Calculated properties

crystal & space group & method & result \\
\hline
Sc3Au3Sb4 & I-43d, #220 & r²SCAN+rVV10 & unit-cell volume 882.0 Å³; number of formula units Z 4; volume per atom 22.05 Å³ \\
MnNiPtGa & F-43m, #216 & r²SCAN & unit cell volume (16 atoms) 216.8 Å³; volume per atom 13.55 Å³ \\
NiMnRh2O6 & R3, #146 & r²SCAN+U & unit cell volume (hexagonal axes, 30 atoms) 302.1 Å³ \\
CrFe2Ge2Sb & Amm2, #38 & r²SCAN & cell volume 195.8 Å³; number of formula units Z 2; volume per atom 16.32 Å³ \\
Li4H3F & P3m1, #156 & r²SCAN & volume of the conventional unit cell 78.72 Å³; number of atoms in the cell 8 \\
Pt2PdAu & Pmm2 & PBE & cell volume 64.53 Å³; number of atoms in the cell 4 \\
HfRuB4 & Cmmm, #65 & r²SCAN & conventional cell volume (24 atoms) 225.4 Å³; volume per atom 9.390 Å³ \\
MnGe7O16 & Cmmm, #65 & HSE06 & unit cell volume (48 atoms) 444.5 Å³; volume per atom 9.260 Å³ \\
Rh3Ga & I4/mmm, #139 & PBEsol & unit-cell volume 109.4 Å³; number of atoms in the cell 8 \\
TaIrRhIn & I-4m2, #119 & HSE06 & volume of the unit cell 127.7 Å³; number of atoms in the cell 8 \\
CdZnS2 & P63mc & PBEsol & unit cell volume 175.3 Å³; number of formula units Z 2 \\
La2IrAu & P21/m & r²SCAN & unit-cell volume 208.6 Å³; number of atoms in the cell 8 \\
Ta3NbIr8 & P3m1, #156 & PET-OMat-S (machine-learned potential) & volume of the conventional unit cell 193.6 Å³; number of formula units Z 1 \\
GaIn5P3Sb3 & Pmm2, #25 & r²SCAN & cell volume V (Z = 1) 350.2 Å³ \\
Rb2CuBr2Cl4 & I4/mmm & r²SCAN+rVV10 & volume of the unit cell 497.2 Å³; number of formula units Z 2; volume per atom 27.62 Å³ \\
Ge2O3 & R-3c, #167 & r²SCAN & conventional cell volume (hexagonal axes) 507.0 Å³; number of formula units Z 6; volume per atom 16.90 Å³ \\